First-principles data

When rhombohedral S2 Sb2 Se1 (R3̄m) is calculated with r2SCAN+rVV10, the bulk modulus K is 36 GPa. When tetragonal Bi1 Dy1 I1 Nd1 O4 (P4mm) is calculated with HSE06 hybrid DFT (remark: 4f levels left out), the theoretical band gap is 3.1 eV. We ran MACE-MPA-0 (a learned potential that was trained on PBE), at its own relaxed structure and not DFT's on orthorhombic germanium monosulfide (Pnma) and found that its formation enthalpy is -0.3 eV/atom. In experiments on it, the formation enthalpy is -69 kJ/mol, or -0.358 eV/atom (298 K). We ran r2SCAN+rVV10 on tetragonal BaTiO₃(210) grown on AgGaTe₂(110) and found that its work of separation W_sep is 0.800 J m⁻² and its closest atomic contact across the interface is 1.85 Å. We ran HSE06 hybrid DFT on triclinic I4 N2 Zr1 (P1̄) and found that its theoretical smallest direct gap is 1.12 eV, its theoretical band gap with SOC is 0.91 eV and its theoretical smallest direct gap including spin–orbit coupling (SOC) is 0.91 eV. When Mg2Zn3S2SeTe2 (Cm) is calculated with DFT (PBEsol), the directional harmonic mean hole mass ⟨1/mh*⟩⁻¹ is 0.515 m_0, the highest Γ-point phonon frequency of the simulation cell is 347.4 1/cm and the mixing energy relative to Zn₅S₂SeTe₂ and Mg₅S₂SeTe₂ in the Cm structure is 23.88 meV per atom. When monoclinic Ga3 Pd4 Sm2 (C2/m) is calculated with r2SCAN meta-GGA, the cell volume per atom is 19 A^3/atom. We ran DFT-LDA on rock-salt ScSe (Fm-3m) (+1.5% biaxial strain in the (110) plane) and found that its lowest zone-center optical phonon frequency (negative if imaginary) is 233.0 1/cm.